Calculated properties

| Crystal | Space group | Theory | Result |
|---|---|---|---|
| F5KNa4 | C2/m | r2SCAN+U | cell volume 269.6 Å³; number of formula units Z 2 |
| BaPbO2 | Fdd2 | rev-vdW-DF2 | volume of the conventional unit cell 636.8 Å³; number of atoms in the cell 32; volume per atom 19.90 Å³ |
| NbO5Ta | P4/nmm | r²SCAN | cell volume (Z = 2) 198.0 Å³ |
| ZrRuSi | P-62m | r²SCAN | unit-cell volume (9 atoms) 142.8 Å³ |
| IrPt3Sb8 | R-3 | GGA-PBEsol | unit cell volume (hexagonal axes) 804.2 Å³; number of atoms in the cell 36 |
| LaScO3 (lanthanum scandate) | C2/m | GGA-PBEsol | volume of the conventional unit cell (20 atoms) 319.2 Å³ |
| Cu3La3Sb4 | I-43d | r2SCAN+rVV10 | volume of the conventional unit cell (40 atoms) 952.4 Å³; volume per atom 23.81 Å³ |
| Al5WCo4 | P4/mmm | r²SCAN | unit cell volume 120.4 Å³; number of atoms in the cell 10; volume per atom 12.04 Å³ |
| SrAgSeCl | P4/nmm | PET-MAD-S 1.6 (machine-learned potential) | unit cell volume (Z = 2) 195.9 Å³ |
| AuNV3 | Pm-3m | GGA-PBEsol | volume of the unit cell (Z = 1) 60.30 Å³ |
| NiS2 (nickel disulfide) | Pnnm | LDA | cell volume V (Z = 2) 83.97 Å³ |
| Ca23Hf4TaO32 | Cmmm | r²SCAN | unit cell volume (120 atoms) 1715 Å³; volume per atom 14.29 Å³ |